DFT results

Within r2SCAN+rVV10 with HSE06 band edges, Pnma CaTiO3(100) on Pm-3m BaZrO3(110) is found to have a ΔEv (CaTiO3 relative to BaZrO3) of 0.52 eV and a ΔEc (CaTiO3 relative to BaZrO3) of -0.23 eV.